Simulation summary

Compound & Symmetry & Theory & Highest zone-centre vibration of the computed cell [cm⁻¹] \\
\hline
InCo2Zr & Immm & PET-OMat-S (machine-learned potential) & 217.7 \\